Calculated properties

- alpha-Mg3Bi2 (space group P-3m1): PBEsol unit-cell volume 137.7 Å³, number of atoms in the cell 5, volume per atom 27.55 Å³
- monoclinic KP3O8 (space group No. 12): PBEsol unit cell volume 296.7 Å³, number of formula units Z 2
- fluorite-type SnO2 (space group No. 225): r2SCAN volume of the conventional unit cell 130.9 Å³, number of atoms in the cell 12
- rhombohedral Cu8ZnIn3 (space group No. 160): r2SCAN unit cell volume (hexagonal axes, Z = 3) 510.5 Å³, volume per atom 14.18 Å³
- orthorhombic Ta3Nb2W3 (space group No. 71): PET-OMat-S (machine-learned potential) cell volume (Z = 2) 277.9 Å³, volume per atom 17.37 Å³
- monoclinic AlGa3Sb4 (space group No. 8): LDA cell volume (16 atoms) 448.6 Å³
- trigonal Zr4Fe6RuAl (space group No. 164): r2SCAN unit cell volume 184.1 Å³, number of formula units Z 1, volume per atom 15.34 Å³
- Mg2NbPd3 (space group P4/mmm): r²SCAN+SOC unit-cell volume 94.40 Å³, number of formula units Z 1
- ZrW2MoN4 (space group P2/m): PBEsol volume of the conventional unit cell (Z = 1) 82.87 Å³, volume per atom 10.36 Å³
- ZnSO4 (space group I-4): r2SCAN volume of the unit cell (12 atoms) 179.3 Å³
- tetragonal MgTiO3 (space group No. 140): MACE-MPA-0 (machine-learned potential) unit cell volume 214.2 Å³, number of formula units Z 4
- tetragonal Cu2ZnSnS4 (space group No. 121): PBEsol cell volume V (16 atoms) 311.0 Å³
- cubic VICl (space group No. 198): r²SCAN+U+rVV10 conventional cell volume 294.1 Å³, number of formula units Z 4
- trigonal Cr2Ti2V2O9 (space group No. 165): HSE06 cell volume 300.0 Å³, number of atoms in the cell 30, volume per atom 10.00 Å³
- orthorhombic CuAl5 (space group No. 63): optB86b-vdW cell volume (24 atoms) 371.0 Å³
- hexagonal Ti2SnP (space group No. 194): PBEsol unit cell volume (Z = 2) 140.2 Å³
- calcite-type MgCO3: optB88-vdW unit-cell volume (hexagonal axes) 287.2 Å³, number of atoms in the cell 30, volume per atom 9.575 Å³
- hexagonal TiWAlC (space group No. 186): PBEsol unit cell volume (8 atoms) 105.3 Å³
- cubic Li2PdBi (space group No. 216): r2SCAN cell volume V (Z = 4) 277.1 Å³
- rhombohedral Ti2ZnN (space group No. 166): optB88-vdW unit cell volume (hexagonal axes) 156.9 Å³, number of atoms in the cell 12
- orthorhombic Ga4N3P (space group No. 44): PBE+D4 unit cell volume 218.1 Å³, number of atoms in the cell 16
- orthorhombic Co2C (space group No. 58): PBEsol unit cell volume 53.24 Å³, number of formula units Z 2
- hexagonal U2TaC3 (space group No. 194): r2SCAN unit cell volume 161.5 Å³, number of atoms in the cell 12
- triclinic CaCO3 (space group No. 2): r²SCAN+rVV10 cell volume V (10 atoms) 117.2 Å³, volume per atom 11.72 Å³